First-principles data

ordered Mg$_{0.25}$Zn$_{0.75}$S in Pm, No. 6, holes by r2SCAN + spin-orbit coupling => Seebeck coefficient at 300 K (doping 1e+18 per cm³) 576 μV/K, Seebeck coefficient at 300 K (doping 1e+19 per cm³) 381 μV/K, Seebeck coefficient at 300 K (doping 1e+20 per cm³) 202 μV/K, Seebeck coefficient at 300 K (doping 1e+21 per cm³) 75 μV/K
Ag$_5$AsSe$_4$ in P1, No. 1, holes by HSE06 + spin-orbit coupling => Seebeck coefficient at 300 K (doping 1e+18 per cm³) 522 μV/K, Seebeck coefficient at 300 K (doping 1e+19 per cm³) 327 μV/K, Seebeck coefficient at 300 K (doping 1e+20 per cm³) 152 μV/K, Seebeck coefficient at 300 K (doping 1e+21 per cm³) 41 μV/K
Hf$_2$TiNi$_4$Sb$_4$ in I-42m, No. 121, electrons by r2SCAN + spin-orbit coupling (remark: The undoped crystal's own electrons and holes change the coefficient by 10 μV/K or more up to 10¹⁸ per cm³ at 600 K and up to 10¹⁹ at 900 K, and the second set's often at heavier doping and lower temperature too. Those values hang on the gap, and on giving electrons and holes the same relaxation time. HSE06 gives these bands a gap of 0.73 eV) => Seebeck coefficient at 300 K (doping 1e+18 per cm³) -583 μV/K, Seebeck coefficient at 300 K (doping 1e+19 per cm³) -386 μV/K, Seebeck coefficient at 300 K (doping 1e+20 per cm³) -202 μV/K, Seebeck coefficient at 300 K (doping 1e+21 per cm³) -76 μV/K
tungstenite (WS$_2$) in P6$_3$/mmc, No. 194, holes by r2SCAN + spin-orbit coupling (remark: The undoped crystal's own electrons and holes change the coefficient by 10 μV/K or more up to 10¹⁸ per cm³ at 900 K, and the second set's often at heavier doping and lower temperature too. Those values hang on the gap, and on giving electrons and holes the same relaxation time. r2SCAN usually makes a gap too narrow. HSE06 gives these bands a gap of 1.60 eV) => Seebeck coefficient at 300 K (doping 1e+18 per cm³) 441 μV/K, Seebeck coefficient at 300 K (doping 1e+19 per cm³) 246 μV/K, Seebeck coefficient at 300 K (doping 1e+20 per cm³) 87 μV/K, Seebeck coefficient at 300 K (doping 1e+21 per cm³) 33 μV/K
Sr3InRhO6 in R-3c, holes by HSE06 + spin-orbit coupling => Seebeck coefficient at 300 K (doping 1e+18 per cm³) 735 μV/K, Seebeck coefficient at 300 K (doping 1e+19 per cm³) 536 μV/K, Seebeck coefficient at 300 K (doping 1e+20 per cm³) 339 μV/K, Seebeck coefficient at 300 K (doping 1e+21 per cm³) 147 μV/K
Ba$_3$Sc$_2$O$_5$Se in P4/mmm, No. 123, electrons by r2SCAN + spin-orbit coupling => Seebeck coefficient at 300 K (doping 1e+18 per cm³) -439 μV/K, Seebeck coefficient at 300 K (doping 1e+19 per cm³) -246 μV/K, Seebeck coefficient at 300 K (doping 1e+20 per cm³) -95 μV/K, Seebeck coefficient at 300 K (doping 1e+21 per cm³) -28 μV/K
ZrSe$_2$ in P6$_3$mc, No. 186, electrons by HSE06 + spin-orbit coupling => Seebeck coefficient at 300 K (doping 1e+18 per cm³) -656 μV/K, Seebeck coefficient at 300 K (doping 1e+19 per cm³) -457 μV/K, Seebeck coefficient at 300 K (doping 1e+20 per cm³) -262 μV/K, Seebeck coefficient at 300 K (doping 1e+21 per cm³) -81 μV/K
ordered Mg$_{0.4}$Cd$_{0.6}$Te$_{0.2}$S$_{0.8}$ in I-4m2, No. 119, holes by HSE06 + spin-orbit coupling => Seebeck coefficient at 300 K (doping 1e+18 per cm³) 559 μV/K, Seebeck coefficient at 300 K (doping 1e+19 per cm³) 367 μV/K, Seebeck coefficient at 300 K (doping 1e+20 per cm³) 211 μV/K, Seebeck coefficient at 300 K (doping 1e+21 per cm³) 61 μV/K
cubic SrSi$_2$, electrons by HSE06 + spin-orbit coupling => Seebeck coefficient at 300 K (doping 1e+18 per cm³) 105 μV/K, Seebeck coefficient at 300 K (doping 1e+19 per cm³) 51 μV/K, Seebeck coefficient at 300 K (doping 1e+20 per cm³) -182 μV/K, Seebeck coefficient at 300 K (doping 1e+21 per cm³) -52 μV/K
ordered CdTe$_{0.2}$S$_{0.8}$ in I-4m2, No. 119, electrons by HSE06 + spin-orbit coupling => Seebeck coefficient at 300 K (doping 1e+18 per cm³) -254 μV/K, Seebeck coefficient at 300 K (doping 1e+19 per cm³) -94 μV/K, Seebeck coefficient at 300 K (doping 1e+20 per cm³) -25 μV/K
InSbS$_4$ in P2/m, No. 10, holes by r2SCAN + spin-orbit coupling (remark: The undoped crystal's own electrons and holes change the coefficient by 10 μV/K or more up to 10¹⁸ per cm³ at 600 K and up to 10¹⁹ at 900 K, and the second set's often at heavier doping and lower temperature too. Those values, of which some even have their sign reversed, hang on the gap, and on giving electrons and holes the same relaxation time. r2SCAN usually makes a gap too narrow. HSE06 gives these bands a gap of 1.13 eV) => Seebeck coefficient at 300 K (doping 1e+18 per cm³) 540 μV/K, Seebeck coefficient at 300 K (doping 1e+19 per cm³) 343 μV/K, Seebeck coefficient at 300 K (doping 1e+20 per cm³) 160 μV/K, Seebeck coefficient at 300 K (doping 1e+21 per cm³) 45 μV/K
Pb$_6$S$_5$ in C2/m, No. 12, electrons by r2SCAN + spin-orbit coupling (remark: The undoped crystal's own electrons and holes change the coefficient by 10 μV/K or more up to 10²¹ per cm³ at 300 K, up to 10²¹ at 600 K and up to 10²¹ at 900 K, and the second set's often at heavier doping and lower temperature too. Those values hang on the overlap, and on giving electrons and holes the same relaxation time. r2SCAN can close a real gap. HSE06 gives these bands no gap) => Seebeck coefficient at 300 K (doping 1e+18 per cm³) -16 μV/K, Seebeck coefficient at 300 K (doping 1e+19 per cm³) -17 μV/K, Seebeck coefficient at 300 K (doping 1e+20 per cm³) -32 μV/K, Seebeck coefficient at 300 K (doping 1e+21 per cm³) -41 μV/K
cubic antiperovskite Ca$_3$BiN, holes by HSE06 + spin-orbit coupling => Seebeck coefficient at 300 K (doping 1e+18 per cm³) 311 μV/K, Seebeck coefficient at 300 K (doping 1e+19 per cm³) 136 μV/K, Seebeck coefficient at 300 K (doping 1e+20 per cm³) 41 μV/K
ScInS$_3$ in Cmc2$_1$, No. 36, electrons by HSE06 + spin-orbit coupling => Seebeck coefficient at 300 K (doping 1e+18 per cm³) -592 μV/K, Seebeck coefficient at 300 K (doping 1e+19 per cm³) -396 μV/K, Seebeck coefficient at 300 K (doping 1e+20 per cm³) -220 μV/K, Seebeck coefficient at 300 K (doping 1e+21 per cm³) -78 μV/K
PdSe$_2$O$_5$ in C2/c, No. 15, electrons by r2SCAN + spin-orbit coupling (remark: The undoped crystal's own electrons and holes change the coefficient by 10 μV/K or more up to 10¹⁸ per cm³ at 900 K, and the second set's often at heavier doping and lower temperature too. Those values hang on the gap, and on giving electrons and holes the same relaxation time. r2SCAN usually makes a gap too narrow. HSE06 gives these bands a gap of 2.84 eV) => Seebeck coefficient at 300 K (doping 1e+18 per cm³) -661 μV/K, Seebeck coefficient at 300 K (doping 1e+19 per cm³) -462 μV/K, Seebeck coefficient at 300 K (doping 1e+20 per cm³) -264 μV/K, Seebeck coefficient at 300 K (doping 1e+21 per cm³) -78 μV/K
Sc$_2$Mo$_3$O$_{12}$ in Pbcn, No. 60, holes by r2SCAN + spin-orbit coupling (remark: The holes are so heavy that they may hop rather than move in bands, which the calculation assumes) => Seebeck coefficient at 300 K (doping 1e+18 per cm³) 713 μV/K, Seebeck coefficient at 300 K (doping 1e+19 per cm³) 515 μV/K, Seebeck coefficient at 300 K (doping 1e+20 per cm³) 318 μV/K, Seebeck coefficient at 300 K (doping 1e+21 per cm³) 132 μV/K
HfZr2Pt4Sb4 in I-42m, electrons by r2SCAN + spin-orbit coupling (remark: The undoped crystal's own electrons and holes change the coefficient by 10 μV/K or more up to 10¹⁸ per cm³ at 900 K, and the second set's often at heavier doping and lower temperature too. Those values hang on the gap, and on giving electrons and holes the same relaxation time. HSE06 gives these bands a gap of 1.15 eV) => Seebeck coefficient at 300 K (doping 1e+18 per cm³) -375 μV/K, Seebeck coefficient at 300 K (doping 1e+19 per cm³) -188 μV/K, Seebeck coefficient at 300 K (doping 1e+20 per cm³) -74 μV/K, Seebeck coefficient at 300 K (doping 1e+21 per cm³) -53 μV/K
S in P3221, electrons by r2SCAN + spin-orbit coupling => Seebeck coefficient at 300 K (doping 1e+18 per cm³) -578 μV/K, Seebeck coefficient at 300 K (doping 1e+19 per cm³) -381 μV/K, Seebeck coefficient at 300 K (doping 1e+20 per cm³) -194 μV/K, Seebeck coefficient at 300 K (doping 1e+21 per cm³) -51 μV/K
SrLaAgSeS$_2$ in Cmcm, No. 63, electrons by HSE06 + spin-orbit coupling => Seebeck coefficient at 300 K (doping 1e+18 per cm³) -499 μV/K, Seebeck coefficient at 300 K (doping 1e+19 per cm³) -303 μV/K, Seebeck coefficient at 300 K (doping 1e+20 per cm³) -125 μV/K, Seebeck coefficient at 300 K (doping 1e+21 per cm³) -35 μV/K
ScRuP in P-62m, holes by r2SCAN + spin-orbit coupling (remark: The undoped crystal's own electrons and holes change the coefficient by 10 μV/K or more up to 10²¹ per cm³ at 300 K, up to 10²¹ at 600 K and up to 10²¹ at 900 K, and the second set's often at heavier doping and lower temperature too. Those values, of which some even have their sign reversed, hang on the overlap, and on giving electrons and holes the same relaxation time. r2SCAN can close a real gap. HSE06 gives these bands no gap) => Seebeck coefficient at 300 K (doping 1e+18 per cm³) -1 μV/K, Seebeck coefficient at 300 K (doping 1e+19 per cm³) -1 μV/K, Seebeck coefficient at 300 K (doping 1e+20 per cm³) -1 μV/K, Seebeck coefficient at 300 K (doping 1e+21 per cm³) -2 μV/K
In$_6$S$_7$ in P2$_1$/m, No. 11, electrons by r2SCAN + spin-orbit coupling (remark: The undoped crystal's own electrons and holes change the coefficient by 10 μV/K or more up to 10¹⁸ per cm³ at 600 K and up to 10¹⁹ at 900 K, and the second set's often at heavier doping and lower temperature too. Those values hang on the gap, and on giving electrons and holes the same relaxation time. r2SCAN usually makes a gap too narrow. HSE06 gives these bands a gap of 0.81 eV) => Seebeck coefficient at 300 K (doping 1e+18 per cm³) -408 μV/K, Seebeck coefficient at 300 K (doping 1e+19 per cm³) -223 μV/K, Seebeck coefficient at 300 K (doping 1e+20 per cm³) -107 μV/K, Seebeck coefficient at 300 K (doping 1e+21 per cm³) -30 μV/K
In$_2$Se$_3$ in Cc, No. 9, electrons by HSE06 + spin-orbit coupling => Seebeck coefficient at 300 K (doping 1e+18 per cm³) -257 μV/K, Seebeck coefficient at 300 K (doping 1e+19 per cm³) -96 μV/K, Seebeck coefficient at 300 K (doping 1e+20 per cm³) -26 μV/K
Mg$_2$ZnTe$_3$ in Cc, No. 9, electrons by r2SCAN + spin-orbit coupling => Seebeck coefficient at 300 K (doping 1e+18 per cm³) -276 μV/K, Seebeck coefficient at 300 K (doping 1e+19 per cm³) -108 μV/K, Seebeck coefficient at 300 K (doping 1e+20 per cm³) -58 μV/K, Seebeck coefficient at 300 K (doping 1e+21 per cm³) -54 μV/K
CaAs$_2$ in P2$_1$/m, No. 11, electrons by r2SCAN + spin-orbit coupling (remark: The undoped crystal's own electrons and holes change the coefficient by 10 μV/K or more up to 10¹⁹ per cm³ at 300 K, up to 10²⁰ at 600 K and up to 10²⁰ at 900 K, and the second set's often at heavier doping and lower temperature too. Those values hang on the overlap, and on giving electrons and holes the same relaxation time. r2SCAN can close a real gap) => Seebeck coefficient at 300 K (doping 1e+18 per cm³) -22 μV/K, Seebeck coefficient at 300 K (doping 1e+20 per cm³) -100 μV/K, Seebeck coefficient at 300 K (doping 1e+21 per cm³) -42 μV/K
La$_2$P$_3$N$_7$ in C2/c, No. 15, holes by r2SCAN + spin-orbit coupling => Seebeck coefficient at 300 K (doping 1e+18 per cm³) 684 μV/K, Seebeck coefficient at 300 K (doping 1e+19 per cm³) 487 μV/K, Seebeck coefficient at 300 K (doping 1e+20 per cm³) 301 μV/K, Seebeck coefficient at 300 K (doping 1e+21 per cm³) 138 μV/K
Be2Ge2As3P in C2, electrons by r2SCAN + spin-orbit coupling (remark: The undoped crystal's own electrons and holes change the coefficient by 10 μV/K or more up to 10¹⁸ per cm³ at 900 K, and the second set's often at heavier doping and lower temperature too. Those values hang on the gap, and on giving electrons and holes the same relaxation time. r2SCAN usually makes a gap too narrow. HSE06 gives these bands a gap of 1.24 eV) => Seebeck coefficient at 300 K (doping 1e+18 per cm³) -418 μV/K, Seebeck coefficient at 300 K (doping 1e+19 per cm³) -230 μV/K, Seebeck coefficient at 300 K (doping 1e+20 per cm³) -87 μV/K, Seebeck coefficient at 300 K (doping 1e+21 per cm³) -36 μV/K
PrOI in P4/nmm, electrons by HSE06 => Seebeck coefficient at 300 K (doping 1e+18 per cm³) -680 μV/K, Seebeck coefficient at 300 K (doping 1e+19 per cm³) -482 μV/K, Seebeck coefficient at 300 K (doping 1e+20 per cm³) -287 μV/K, Seebeck coefficient at 300 K (doping 1e+21 per cm³) -105 μV/K
Ga$_4$GeSb$_2$Te in I-42m, No. 121, holes by r2SCAN + spin-orbit coupling (remark: The undoped crystal's own electrons and holes change the coefficient by 10 μV/K or more up to 10¹⁸ per cm³ at 600 K and up to 10¹⁹ at 900 K, and the second set's often at heavier doping and lower temperature too. Those values, of which some even have their sign reversed, hang on the gap, and on giving electrons and holes the same relaxation time. r2SCAN usually makes a gap too narrow. HSE06 gives these bands a gap of 0.74 eV) => Seebeck coefficient at 300 K (doping 1e+18 per cm³) 372 μV/K, Seebeck coefficient at 300 K (doping 1e+19 per cm³) 202 μV/K, Seebeck coefficient at 300 K (doping 1e+20 per cm³) 75 μV/K
La$_4$Te$_3$S$_4$ in C2/m, No. 12, holes by r2SCAN + spin-orbit coupling => Seebeck coefficient at 300 K (doping 1e+18 per cm³) 650 μV/K, Seebeck coefficient at 300 K (doping 1e+19 per cm³) 452 μV/K, Seebeck coefficient at 300 K (doping 1e+20 per cm³) 258 μV/K, Seebeck coefficient at 300 K (doping 1e+21 per cm³) 77 μV/K
CaYBiSe$_4$ in P2/m, No. 10, holes by HSE06 + spin-orbit coupling => Seebeck coefficient at 300 K (doping 1e+18 per cm³) 444 μV/K, Seebeck coefficient at 300 K (doping 1e+19 per cm³) 261 μV/K, Seebeck coefficient at 300 K (doping 1e+20 per cm³) 161 μV/K, Seebeck coefficient at 300 K (doping 1e+21 per cm³) 78 μV/K
ordered AgTe$_{0.5}$S$_{0.5}$ in Cmc2$_1$, No. 36, electrons by r2SCAN + spin-orbit coupling (remark: The undoped crystal's own electrons and holes change the coefficient by 10 μV/K or more up to 10²⁰ per cm³ at 300 K, up to 10²¹ at 600 K and up to 10²¹ at 900 K, and the second set's often at heavier doping and lower temperature too. Those values hang on the overlap, and on giving electrons and holes the same relaxation time. r2SCAN can close a real gap. HSE06 gives these bands no gap) => Seebeck coefficient at 300 K (doping 1e+18 per cm³) -17 μV/K, Seebeck coefficient at 300 K (doping 1e+19 per cm³) -17 μV/K, Seebeck coefficient at 300 K (doping 1e+20 per cm³) -17 μV/K, Seebeck coefficient at 300 K (doping 1e+21 per cm³) -16 μV/K
Hf2ZrPt4Sb4 in I-42m, holes by r2SCAN + spin-orbit coupling (remark: The undoped crystal's own electrons and holes change the coefficient by 10 μV/K or more up to 10¹⁸ per cm³ at 900 K, and the second set's often at heavier doping and lower temperature too. Those values hang on the gap, and on giving electrons and holes the same relaxation time. HSE06 gives these bands a gap of 1.33 eV) => Seebeck coefficient at 300 K (doping 1e+18 per cm³) 510 μV/K, Seebeck coefficient at 300 K (doping 1e+19 per cm³) 318 μV/K, Seebeck coefficient at 300 K (doping 1e+20 per cm³) 160 μV/K, Seebeck coefficient at 300 K (doping 1e+21 per cm³) 58 μV/K